formula; space group; functional; result
trigonal VNbC; P3m1, no. 156; vdW-DF-cx; "unit-cell volume 37.21 Å³; number of atoms in the cell 3"
orthorhombic VMnO4; Cmcm, no. 63; LDA; "unit cell volume 252.1 Å³; number of atoms in the cell 24"
monoclinic Nb2VHfN4; P2/m, no. 10; PBEsol; "conventional cell volume 82.11 Å³; number of formula units Z 1"
monoclinic Al4Ga2P5As; Cm, no. 8; PBEsol; "volume of the unit cell 498.0 Å³; number of formula units Z 2"
sulvanite-type Cu3TaS4; P-43m; PBE; "unit-cell volume 171.5 Å³; number of formula units Z 1"
monoclinic PbBaO2; C2/c, no. 15; r2SCAN; "unit-cell volume 320.3 Å³; number of atoms in the cell 16"
rhombohedral B2Al2P3Sb; R3m, no. 160; PET-MAD-S 1.6 (machine-learned potential); "unit-cell volume (hexagonal axes) 420.5 Å³; number of formula units Z 3; volume per atom 17.52 Å³"
cubic Cd6AgTlO8; Fm-3m, no. 225; r2SCAN; "volume of the unit cell 849.9 Å³; number of formula units Z 4; volume per atom 13.28 Å³"
monoclinic CrRbI3; C2/m, no. 12; HSE06; cell volume (Z = 4) 817.1 Å³
trigonal Ga2InAs2Sb; P3m1, no. 156; PBEsol; unit cell volume (Z = 1) 159.2 Å³
orthorhombic Al4Sb3As; Pmn2_1, no. 31; r2SCAN+rVV10; "unit cell volume 438.9 Å³; number of formula units Z 2"
monoclinic Ga3InSe4; Cm, no. 8; rVV10; "conventional cell volume 864.0 Å³; number of atoms in the cell 32"